According to r2SCAN+U, triclinic Sr$_{12}$Mn$_{6}$O$_{23}$ [#2] has a convex hull distance ΔE$_{hull}$ of 6 meV per atom and a mass density of 5.34 g/cm^3.
According to MACE-MPA-0 (machine-learned potential), tetragonal Ta$_{2}$Al [#139] has a volume of 17 Å³ per atom.
At the r2SCAN+rVV10 level, CrPSe3S [C2/m] (at 300 K) shows a 50% quantile of the κ$_{L}$-weighted phonon frequency distribution of 38 cm^-1 and a 90% quantile of the κ$_{L}$-weighted phonon frequency distribution of 89 cm^-1.
According to r2SCAN + spin-orbit coupling, free holes in tetragonal Cs$_{2}$SrV$_{4}$O$_{12}$ [#123] has a Seebeck coefficient at 900 K and a carrier concentration of 1e+18 cm⁻³ of 792 uV/K, a Seebeck coefficient at 900 K and a carrier concentration of 1e+19 cm⁻³ of 594 uV/K, a Seebeck coefficient at 900 K and a carrier concentration of 1e+20 cm⁻³ of 396 uV/K and a Seebeck coefficient at 900 K and a carrier concentration of 1e+21 cm⁻³ of 206 uV/K.
At the r²SCAN level, a chemically disordered alloy of In$_{1.5}$Sc$_{4.5}$WO$_{12}$ [#148] shows a volume of 12 Å³ per atom.
At the r²SCAN level, tetragonal Mg$_{5}$AuGa$_{4}$ [#123] shows an intraband plasma frequency of 8.86 eV, a root-mean-square Fermi velocity of 13.3 ×10⁵ m/s, a bulk resistivity × electron mean free path of 8.76 ×10⁻¹⁶ Ω m², a ħω_p,min of 8.40 eV, a largest principal plasma frequency of 9.08 eV and a ρ$_{0λ}$ along the best axis of 8.37 ×10⁻¹⁶ Ω m².
According to r2SCAN + spin-orbit coupling, free holes in orthorhombic Ga$_{4}$BiAs$_{3}$ [#38] (remark: The undoped crystal's own electrons and holes change the coefficient by 10 μV/K or more up to 10¹⁹ per cm³ at 300 K, up to 10²⁰ at 600 K and up to 10²⁰ at 900 K, and the second set's often at heavier doping and lower temperature too. Those values, of which some even have their sign reversed, hang on the overlap, and on giving electrons and holes the same relaxation time. r2SCAN can close a real gap. HSE06 gives these bands a gap of 0.04 eV) has a Seebeck coefficient at 600 K and a carrier concentration of 1e+18 cm⁻³ of -17 uV/K, a Seebeck coefficient at 600 K and a carrier concentration of 1e+19 cm⁻³ of 13 uV/K, a Seebeck coefficient at 600 K and a carrier concentration of 1e+20 cm⁻³ of 101 uV/K and a Seebeck coefficient at 600 K and a carrier concentration of 1e+21 cm⁻³ of 33 uV/K.
According to r²SCAN, ilmenite AgSbO$_{3}$ has a static ε$_{r}$ of 10.